r2SCAN meta-GGA predicts that La2RuAu (space group P2/m) has a magnitude of e²qQ/h at the Ru site of 135 MHz and a highest-frequency Ru NQR line of 40.3 MHz.
r²SCAN+rVV10 predicts that NaBaAs (space group P-62m) has a magnitude of e²qQ/h at the Ba site of 62.9 MHz and a highest-frequency Ba NQR line of 31.5 MHz.
r2SCAN meta-GGA gives Zr4GeN2 (space group Cmcm, orthorhombic) a magnitude of e²qQ/h at the N site of 0.689 MHz and a highest-frequency N NQR line of 0.666 MHz.
r2SCAN meta-GGA predicts that Y3Mg2Au3Zn (space group Amm2, orthorhombic) has a magnitude of e²qQ/h at the Zn site of 1.56 MHz and a highest-frequency Zn NQR line of 0.468 MHz.
r²SCAN+rVV10 gives SrHfSb2 (space group R-3m, rhombohedral) a magnitude of e²qQ/h at the Hf site of 480 MHz, a highest-frequency Hf NQR line of 103 MHz, a zz component of the Sb electric-field-gradient tensor in its principal axis system of -3.13 ×10²¹ V/m², a η_Q(Sb) of 0.00, a magnitude of e²qQ/h at the Sb site of 41.1 MHz and a highest-frequency Sb NQR line of 12.3 MHz.
r²SCAN+rVV10 gives Ba2RuCuN (space group P4/mmm, tetragonal) a magnitude of e²qQ/h at the Ru site of 265 MHz, a highest-frequency Ru NQR line of 79.4 MHz, a zz component of the Cu electric-field-gradient tensor in its principal axis system of 0.35 ×10²¹ V/m², a η_Q(Cu) of 0.00, a magnitude of e²qQ/h at the Cu site of 1.88 MHz and a highest-frequency Cu NQR line of 0.939 MHz.
r2SCAN meta-GGA predicts that ZrCo3B2 (space group P6/mmm, hexagonal) has a magnitude of e²qQ/h at the Co site of 22.4 MHz, a highest-frequency Co NQR line of 4.73 MHz, a zz component of the B electric-field-gradient tensor in its principal axis system of -0.63 ×10²¹ V/m², a η_Q(B) of 0.00, a magnitude of e²qQ/h at the B site of 0.618 MHz and a highest-frequency B NQR line of 0.309 MHz.
r2SCAN meta-GGA gives TaNbSn4 (space group I4/mcm, tetragonal) a magnitude of e²qQ/h at the Nb site of 65.3 MHz, a highest-frequency Nb NQR line of 10.9 MHz, a zz component of the Sn electric-field-gradient tensor in its principal axis system of -20.0 ×10²¹ V/m² and a η_Q(Sn) of 0.20.
r2SCAN meta-GGA predicts that Mg2Ni2Cu (space group P4/mbm, tetragonal) has a magnitude of e²qQ/h at the Ni site of 11.4 MHz, a highest-frequency Ni NQR line of 5.71 MHz, a zz component of the Cu electric-field-gradient tensor in its principal axis system of 5.34 ×10²¹ V/m², a η_Q(Cu) of 0.00, a magnitude of e²qQ/h at the Cu site of 28.4 MHz and a highest-frequency Cu NQR line of 14.2 MHz.
r2SCAN meta-GGA gives SrPdCr2O8 (space group P-3, trigonal) a magnitude of e²qQ/h at the Cr site of 8.05 MHz and a highest-frequency Cr NQR line of 4.03 MHz.
r²SCAN+rVV10 gives CeSbOS2 (space group P2_1/m, monoclinic) a magnitude of e²qQ/h at the O site of 0.338 MHz and a highest-frequency O NQR line of 0.096 MHz.
r2SCAN meta-GGA gives BaGeB2S6 (space group P1, triclinic) a magnitude of e²qQ/h at the Ge site of 12.8 MHz and a highest-frequency Ge NQR line of 1.98 MHz.
r2SCAN meta-GGA gives NaTiF5 (space group C2/c, monoclinic) a magnitude of e²qQ/h at the Ti site of 53.9 MHz and a highest-frequency Ti NQR line of 11.5 MHz.
r2SCAN meta-GGA gives ZrGeAs (space group Pnma) a magnitude of e²qQ/h at the Ge site of 85.4 MHz, a highest-frequency Ge NQR line of 14.2 MHz, a zz component of the As electric-field-gradient tensor in its principal axis system of 10.4 ×10²¹ V/m², a η_Q(As) of 0.88, a magnitude of e²qQ/h at the As site of 78.0 MHz and a highest-frequency As NQR line of 43.7 MHz.
r2SCAN meta-GGA gives RbCuHfSe2S (space group Cmcm, orthorhombic) a magnitude of e²qQ/h at the Cu site of 10.5 MHz, a highest-frequency Cu NQR line of 5.52 MHz, a zz component of the Hf electric-field-gradient tensor in its principal axis system of 4.03 ×10²¹ V/m², a η_Q(Hf) of 0.95, a magnitude of e²qQ/h at the Hf site of 328 MHz and a highest-frequency Hf NQR line of 63.6 MHz.
r2SCAN meta-GGA predicts that MnNi2Cu (space group P4/mmm) has a magnitude of e²qQ/h at the Ni site of 2.01 MHz, a highest-frequency Ni NQR line of 1.13 MHz, a zz component of the Cu electric-field-gradient tensor in its principal axis system of -0.40 ×10²¹ V/m², a η_Q(Cu) of 0.00, a magnitude of e²qQ/h at the Cu site of 2.15 MHz and a highest-frequency Cu NQR line of 1.08 MHz.
r2SCAN meta-GGA gives LaMgIn5 (space group P4/mmm) a magnitude of e²qQ/h at the Mg site of 1.82 MHz and a highest-frequency Mg NQR line of 0.545 MHz.
r2SCAN meta-GGA predicts that MgHfPd3 (space group Cm, monoclinic) has a magnitude of e²qQ/h at the Hf site of 560 MHz and a highest-frequency Hf NQR line of 119 MHz.
r²SCAN+U+rVV10 predicts that RbBiCuCl6 (space group C2, monoclinic) has a magnitude of e²qQ/h at the Bi site of 160 MHz, a highest-frequency Bi NQR line of 25.7 MHz, a zz component of the Cu electric-field-gradient tensor in its principal axis system of -16.0 ×10²¹ V/m², a η_Q(Cu) of 0.02, a magnitude of e²qQ/h at the Cu site of 85.1 MHz and a highest-frequency Cu NQR line of 42.6 MHz.
r²SCAN+rVV10 gives Rb2LiAsI6 (space group I4, tetragonal) a magnitude of e²qQ/h at the Li site of 0.029 MHz, a highest-frequency Li NQR line of 0.014 MHz, a zz component of the As electric-field-gradient tensor in its principal axis system of 0.99 ×10²¹ V/m², a η_Q(As) of 0.00, a magnitude of e²qQ/h at the As site of 7.42 MHz and a highest-frequency As NQR line of 3.71 MHz.
r2SCAN meta-GGA gives CaNbVIr2 (space group I-4m2, tetragonal) a magnitude of e²qQ/h at the Nb site of 82.9 MHz, a highest-frequency Nb NQR line of 13.8 MHz, a zz component of the V electric-field-gradient tensor in its principal axis system of 3.34 ×10²¹ V/m², a η_Q(V) of 0.00, a magnitude of e²qQ/h at the V site of 4.20 MHz and a highest-frequency V NQR line of 0.900 MHz.
r2SCAN meta-GGA predicts that Ca2Rh5GaGe2 (space group P4/mbm, tetragonal) has a magnitude of e²qQ/h at the Ga site of 17.0 MHz, a highest-frequency Ga NQR line of 8.49 MHz, a zz component of the Ge electric-field-gradient tensor in its principal axis system of -1.15 ×10²¹ V/m², a η_Q(Ge) of 0.23, a magnitude of e²qQ/h at the Ge site of 5.43 MHz and a highest-frequency Ge NQR line of 0.901 MHz.
r2SCAN meta-GGA predicts that BaSrPd2Ga2 (space group P-3m1) has a magnitude of e²qQ/h at the Sr site of 28.7 MHz, a highest-frequency Sr NQR line of 4.78 MHz, a zz component of the Pd electric-field-gradient tensor in its principal axis system of 6.84 ×10²¹ V/m², a η_Q(Pd) of 0.00, a magnitude of e²qQ/h at the Pd site of 109 MHz and a highest-frequency Pd NQR line of 32.8 MHz.
r2SCAN meta-GGA predicts that Eu2CmTaO6 (space group P2_1/c, monoclinic) has a magnitude of e²qQ/h at the Ta site of 402 MHz and a highest-frequency Ta NQR line of 78.8 MHz.
r²SCAN+U gives MgNiFeO(PO4)2 (space group Pnma) a magnitude of e²qQ/h at the Ni site of 17.2 MHz, a highest-frequency Ni NQR line of 8.99 MHz, a zz component of the Fe electric-field-gradient tensor in its principal axis system of -1.71 ×10²¹ V/m² and a η_Q(Fe) of 0.83.
r²SCAN+rVV10 predicts that RbCdBrCl2 (space group P4/mmm, tetragonal) has a magnitude of e²qQ/h at the Cl site of 24.7 MHz and a highest-frequency Cl NQR line of 12.3 MHz.
r2SCAN meta-GGA predicts that ZrTa2C2 (space group Immm, orthorhombic) has a magnitude of e²qQ/h at the Ta site of 2415 MHz, a highest-frequency Ta NQR line of 509 MHz, a zz component of the C electric-field-gradient tensor in its principal axis system of -0.75 ×10²¹ V/m² and a η_Q(C) of 0.05.
r2SCAN meta-GGA gives Sc3GaN (space group Cmcm, orthorhombic) a magnitude of e²qQ/h at the N site of 0.138 MHz and a highest-frequency N NQR line of 0.128 MHz.
r2SCAN meta-GGA predicts that Na3Tl(TeO3)2 (space group P-3, trigonal) has a magnitude of e²qQ/h at the O site of 6.44 MHz and a highest-frequency O NQR line of 1.93 MHz.
r²SCAN+rVV10 predicts that Na2LiTl3I6 (space group C2/m, monoclinic) has a magnitude of e²qQ/h at the Li site of 0.016 MHz and a highest-frequency Li NQR line of 0.008 MHz.
r2SCAN meta-GGA predicts that SrLa2Zn2Ga2 (space group R-3m, rhombohedral) has a magnitude of e²qQ/h at the La site of 12.6 MHz, a highest-frequency La NQR line of 2.71 MHz, a zz component of the Zn electric-field-gradient tensor in its principal axis system of 5.98 ×10²¹ V/m², a η_Q(Zn) of 0.00, a magnitude of e²qQ/h at the Zn site of 17.7 MHz and a highest-frequency Zn NQR line of 5.30 MHz.
r²SCAN+rVV10 predicts that Ba3YScS6 (space group R-3c) has a magnitude of e²qQ/h at the S site of 1.34 MHz and a highest-frequency S NQR line of 0.690 MHz.